DFT results

With GGA-PBEsol, we obtain for AlBAs2 (space group R3m) a ΘD (elastic) of 468.7 K.
With r²SCAN, we obtain for ZrTaSi2 (space group R-3m) a ΘD (elastic) of 368.7 K.
Calculations on IrRhPt2 (space group P3m1) with r²SCAN yield a ΘD (elastic) of 305.3 K.
Calculations on TiSiC2 (space group P-4m2) with GGA-PBEsol yield a ΘD (elastic) of 592.8 K.
With r²SCAN, we obtain for TiCu2Al (space group P4mm) a ΘD (elastic) of 396.7 K.
With GGA-PBEsol, we obtain for AlBNAs (space group R3m) (-3% isotropic strain within the (0001) plane) a ΘD (elastic) of 665.3 K.
Calculations on NbRu2Al (space group P4/mmm) with GGA-PBEsol yield a ΘD (elastic) of 488.9 K.
With PET-OMAD-S (machine-learned potential), we obtain for delafossite CuScO2 (space group R-3m) a ΘD (elastic) of 377.4 K.
With GGA-PBEsol, we obtain for InCu2Sb (space group P-6m2) a ΘD (elastic) of 268.3 K.
With GGA-PBEsol, we obtain for NiRhAl (space group P3m1) a ΘD (elastic) of 472.9 K.
Calculations on hcp Ru (space group P6_3/mmc) (P = 3 GPa) with GGA-PBEsol yield a ΘD (elastic) of 582.5 K. Measurements on Ru (hexagonal, P63/mmc) at ambient pressure find a Debye temperature of 600 K (approximate).
Calculations on Ir2CuAl (space group P3m1) with GGA-PBEsol yield a ΘD (elastic) of 400.1 K.
With DFT-LDA, we obtain for Pb2CdS3 (space group P-3m1) a ΘD (elastic) of 229.9 K.
Calculations on wurtzite CdS (P = 6 GPa) with GGA-PBEsol yield a ΘD (elastic) of 174.9 K. As measured, CdS (P63mc) at ambient pressure has a Debye temperature of 216 K (calorimetric, low-temperature limit, T = 0; Mn impurity present).
With revPBE, we obtain for AuCuSn2 (space group P-3m1) a ΘD (elastic) of 185.7 K.
With GGA-PBEsol, we obtain for InAl2N3 (space group I-4m2) a ΘD (elastic) of 615.6 K.